Computed values

Task: estimate the r2SCAN result for CaCrF6 (R-3) (remark: doubtful).
Answer: unit cell volume (hexagonal axes) 343.2 Å³ and number of atoms in the cell 24

Task: estimate the PBEsol result for Fe3CoPdNi (Pm).
Answer: unit cell volume 69.55 Å³ and number of atoms in the cell 6

Q: What does r2SCAN give for KCrH3 (P63/mmc)?
A: The cell volume is 151.5 Å³, the number of formula units Z is 2 and the volume per atom is 15.15 Å³.

Q: What does r2SCAN+U give for Pu(OH)2Cl (P21/m)?
A: The unit cell volume is 152.5 Å³, the number of formula units Z is 2 and the volume per atom is 12.71 Å³.

Q: What does r2SCAN give for NbAg3 (Pm-3m)?
A: The cell volume is 71.42 Å³ and the number of formula units Z is 1.

Q: What does PET-OMat-S (machine-learned potential) give for CsHF (C2/m) (remark: doubtful)?
A: The conventional cell volume (12 atoms) is 305.8 Å³.

Q: What does r2SCAN+D3(BJ)-ATM give for CsCdTlCl6 (P312)?
A: The conventional cell volume is 308.3 Å³ and the number of atoms in the cell is 9.

Q: What does r2SCAN give for PmZn6 (I4/mmm)?
A: The volume of the conventional unit cell is 230.9 Å³, the number of formula units Z is 2 and the volume per atom is 16.49 Å³.

Q: What does r2SCAN give for Sc8ZrN6 (C2/m)?
A: The unit cell volume (30 atoms) is 421.5 Å³.

Q: What does PBE give for Mg4Bi3 (R3c)?
A: The cell volume V (hexagonal axes, 42 atoms) is 1116 Å³.

Q: What does PET-OMAD-S (machine-learned potential) give for AgInSe2 (P4/nmm)?
A: The conventional cell volume is 174.9 Å³ and the number of formula units Z is 2.

Task: estimate the r2SCAN+D4 result for In2S3 (R-3c).
Answer: unit-cell volume (hexagonal axes, 30 atoms) 662.4 Å³

Q: What does PBEsol give for LaRu3Si2 (P6/mmm)?
A: The unit cell volume is 97.93 Å³ and the number of formula units Z is 1.

Task: estimate the PBE result for Nd3MnGaS7 (P6_3).
Answer: unit cell volume 535.2 Å³ and number of atoms in the cell 24

Task: estimate the r2SCAN+rVV10 result for NbAs3O8 (Pc).
Answer: cell volume (Z = 2) 285.1 Å³

Task: estimate the r2SCAN+U+rVV10 result for Li2V4O11 (P-1).
Answer: cell volume V (Z = 2) 523.9 Å³ and volume per atom 15.41 Å³